Simulation summary

[rev-vdW-DF2] La2GeCl2 in R-3m, under biaxial strain of +2.4% in the (0001) plane: theoretical VBM–CBM gap = 0.5 eV
[HSE06] Ag2CeCs2Te4 in C2/m: theoretical VBM–CBM gap = 0.7 eV
[HISS] Ag3AsSe4 in P-43m (remark: doubtful): theoretical VBM–CBM gap = 0.8 eV
[DD-r²SCANH with spin-orbit coupling] SrNaP in P-62m: theoretical VBM–CBM gap = 2.5 eV
[r²SCAN+rVV10] C5H5Br3GaN in P2_1/c: theoretical VBM–CBM gap = 3.9 eV
[vdW-DF-C09] CrLiBr4 in P2/m, two-dimensional structure, 1-layer slab: theoretical VBM–CBM gap = 0.7 eV
[r2SCAN] GaCo2V12Si in Fm-3: theoretical VBM–CBM gap = 0.0 eV
[HSE06] ordered TiTe1.5Se0.5 in Pm: theoretical VBM–CBM gap = 0.0 eV
[HSE06] LaAt3 in Cmcm: theoretical VBM–CBM gap = 2.2 eV
[HSE06] KLiTlMgSbSe4 in R3m: theoretical VBM–CBM gap = 1.1 eV
[HSE06] Mo3HfSe2Te6 in P3m1, +2.4% [0001] uniaxial strain: theoretical VBM–CBM gap = 0.0 eV
[PBEsol+DMFT] Pt2FeV in P4/mmm: theoretical VBM–CBM gap = 0.0 eV
[GW (G0W0 from HSE06)] ordered CdSn0.5Si0.5P2 in I-4: theoretical VBM–CBM gap = 2.1 eV
[HSE06] MgFeCr4O8 in F-43m: theoretical VBM–CBM gap = 2.9 eV
[HSE06+D3(BJ)] AgSb2F12 in P-1: theoretical VBM–CBM gap = 0.0 eV
[HSE06] Bi12O20C in R3: theoretical VBM–CBM gap = 3.6 eV